Calculated properties

## Sr4NiO6 (space group R-3c)
r2SCAN+U results
first-neighbor distance r(Ni–O): 1.95 Å
first-neighbor distance r(Sr–O): 2.43 Å

## Y2Se2S (space group C2/m)
r2SCAN+rVV10 results
calculated band gap E_g: 1.78 eV